Simulation summary

At the r²SCAN+U shifted to the HSE06 gap level, Bi2ZnFeO6 (R3, No. 146) shows a refractive index n (λ → ∞) of 2.80, a high-frequency dielectric constant of 7.82, a refractive index n (λ = 589 nm) of 2.61, an optical birefringence (λ → ∞) of 0.442, a 589 nm birefringence of 0.462 and a direct absorption edge (α = 1 μm⁻¹) of 1.22 eV.
At the r2SCAN level, Ti3NbSn2C2 (P3m1) shows a DOS(EF) of 0.49 per eV per atom.